Computed values

Q: What does r2SCAN+rVV10 give for Ag1 I3 Tl1 [P2_1/m]?
A: The electrons per atom (filled shells, Tl 6s) is 2.0, the band centre from the Fermi level (filled shells, Tl 6s) is -4.43 eV, the electrons per atom (filled shells, Tl 6p) is 1.0, the electrons per atom (filled shells, Ag 4d) is 9.8, the band centre from the Fermi level (filled shells, Ag 4d) is -3.77 eV and the electrons per atom (filled shells, I 5p) is 5.2.

Q: What does r2SCAN+rVV10 give for C14H9Cu2N5S2 [P-1]?
A: The electrons per atom (filled shells, Cu 3d) is 9.7, the band centre from the valence band top (filled shells, Cu 3d) is -1.50 eV, the electrons per atom (filled shells, C 2p) is 2.5, the band centre from the valence band top (filled shells, C 2p) is -6.11 eV, the electrons per atom (filled shells, N 2p) is 3.5 and the band centre from the valence band top (filled shells, N 2p) is -5.83 eV.

Task: estimate the DFT (r2SCAN) result for Al1 Y5 [Cmmm].
Answer: electrons per atom (filled shells, Y 4d) 2.1, band centre from the Fermi level (filled shells, Y 4d) -1.03 eV, electrons per atom (filled shells, Al 3p) 2.5 and band centre from the Fermi level (filled shells, Al 3p) -1.50 eV

Q: What does r2SCAN+rVV10 give for C9H10Br3NO [P-1]?
A: The electrons per atom (filled shells, N 2p) is 3.5, the band centre from the valence band top (filled shells, N 2p) is -3.75 eV, the electrons per atom (filled shells, Br 4p) is 5.0 and the band centre from the valence band top (filled shells, Br 4p) is -2.24 eV.